First-principles data

At the DFT (r2SCAN) level, ScHfNiRh (F-43m) shows a reflectance dip wavelength of 460 nm and a reflectivity at the bottom of the spectral dip of 32 %.

According to DFT (r2SCAN), Y2Cu5Zn5 (Pmmm) has a reflectance dip wavelength of 390 nm and a reflectivity at the bottom of the spectral dip of 35 %.

At the DFT (r2SCAN) level, Y3CSb (P4/mbm) shows a reflectance dip wavelength of 480 nm and a reflectivity at the bottom of the spectral dip of 30 %.

According to DFT (r2SCAN), HfCu2Zn (P63/mmc) has a reflectance dip wavelength of 650 nm and a reflectivity at the bottom of the spectral dip of 41 %.

At the DFT (r2SCAN) level, LaIrZn2 (R3m) shows a reflectance dip wavelength of 460 nm and a reflectivity at the bottom of the spectral dip of 51 %.

According to DFT (r2SCAN), SrPdAg4 (F-43m) has a reflectance dip wavelength of 410 nm and a reflectivity at the bottom of the spectral dip of 46 %.

According to r2SCAN+rVV10, BaSrBiF2 (I4mm) has a reflectance dip wavelength of 480 nm and a reflectivity at the bottom of the spectral dip of 7 %.

According to DFT (r2SCAN), Hf2PS (R3m) has a reflectance dip wavelength of 400 nm and a reflectivity at the bottom of the spectral dip of 29 %.

At the DFT (r2SCAN) level, LaY3B24 (Pmmm) shows a reflectance dip wavelength of 630 nm and a reflectivity at the bottom of the spectral dip of 5 %.

At the DFT (r2SCAN) level, Sc3IrPd2Sn3 (P-62m) shows a reflectance dip wavelength of 430 nm and a reflectivity at the bottom of the spectral dip of 42 %.

At the DFT (r2SCAN) level, CaAuIn (Pnma) shows a reflectance dip wavelength of 660 nm and a reflectivity at the bottom of the spectral dip of 49 %.

At the DFT (r2SCAN) level, ZrAl2Ge (I4/mmm) shows a reflectance dip wavelength of 730 nm and a reflectivity at the bottom of the spectral dip of 55 %.